formula & space group & method & result \\
\hline
Ni6Al5Si & Cmmm & SevenNet-l3i5 (machine-learned potential) & volume of the unit cell 285.1 Å³; number of atoms in the cell 24 \\
ScTi2FeO6 & R3 & DFT (PBEsol) & cell volume (hexagonal axes) 314.6 Å³; number of atoms in the cell 30 \\
ScInN2 & P-4m2 & r2SCAN meta-GGA & cell volume V 60.29 Å³; number of formula units Z 1 \\
K2Ni2Mo3O12 & P21/c & r²SCAN+U & cell volume V (76 atoms) 1172 Å³ \\